Calculated properties

ZrMnPt2 in Pmmm by SevenNet-l3i5 (machine-learned potential) (remark: not the ground state) → Debye temperature from elastic constants 248.3 K
Ca3CdCl8 in R-3m by r2SCAN+rVV10 → CBM effective mass 0.53 m_e
monoclinic Ta4Mo3 in C2/m, #12 by r2SCAN → unscreened intraband plasma energy 6.39 eV, smallest principal Drude plasma energy ħω_p 5.21 eV, lowest plasmon excitation energy 14.56 eV, plasmonic quality factor −ε_1/ε_2 at 633 nm 0.00, absorptance averaged over the solar spectrum in the opaque limit 36 %, daylight transmittance of a 10 nm film 19 %
C2/m MnPS3 (001)/Fm-3m ZrO2 (111) stack by r2SCAN+rVV10 → ideal work of separation (W_sep) 0.46 J m⁻², shortest nearest-neighbor distance across the interface 2.88 Å, interface dipole potential step ΔV -0.57 eV
triclinic MnC4H4O4·4H2O in P-1, #2 by r2SCAN+U+rVV10 → paramagnetic Curie temperature θ_p 0.57 K
orthorhombic GdScS3 in Pnma, #62 by r2SCAN → magnetic moment per atom 0.00 μB per atom
rhombohedral Zr3MnNi8 in R3m, #160 by r2SCAN → site-resolved magnetic moment (Mn) 3.94 μ_B
RbErZnTe3 in Cmcm by HSE06 (remark: 4f levels left out) → computed minimum direct band gap 2.08 eV
Cs2K2B10O17 in C2/c by r2SCAN → EFG V_zz (Cs) -6.85 ×10²¹ V/m², asymmetry parameter of the electric field gradient at Cs 0.42, Cs NQCC (absolute value) 0.568 MHz, highest nuclear quadrupole resonance frequency of cesium 0.120 MHz, EFG V_zz (K) 3.02 ×10²¹ V/m², asymmetry parameter of the electric field gradient at K 0.98
2H-silicon carbide, under +6.75% shear between [11-20] and [1-100] by HSE06 → computed band-gap energy 2.68 eV; vs experiment: unstrained SiC (2H, P63mc): band gap 3.3 eV (298 K, indirect, approximate)
trigonal Ti6Sn2N(0001) surface in P-3m1, #164, outermost layer Ti3Sn, subsurface N by r2SCAN → workfunction 4.00 eV
tetragonal Au6InSn in I4/mmm, #139 by r2SCAN → Au 5d partial density of states at the Fermi level per eV per Au atom 0.085, In 5s partial density of states at the Fermi level per eV per In atom 0.15, In 5p partial density of states at the Fermi level per eV per In atom 0.34, Sn 5s partial density of states at the Fermi level per eV per Sn atom 0.11, Sn 5p partial density of states at the Fermi level per eV per Sn atom 0.39
orthorhombic HfMoGa in Imma, #74 by r2SCAN → g(E_F) 0.62 per eV per atom
AuHfN in Pmmn by r2SCAN → C11 211 GPa, C12 198 GPa, C13 87.1 GPa, C22 266 GPa, C23 114 GPa, C33 149 GPa
tetradymite (Bi14Te13S8) by r2SCAN+rVV10 → C11 77.3 GPa, C12 20.7 GPa, C13 16.9 GPa, C33 30.5 GPa, C44 14.5 GPa, C14 -4.3 GPa
L12 VPd3(1 1 0) surface, outermost layer half a plane of VPd, subsurface 2 Pd by r2SCAN → magnetic moment within the atomic spheres of the uppermost V atoms 2.19 μ_B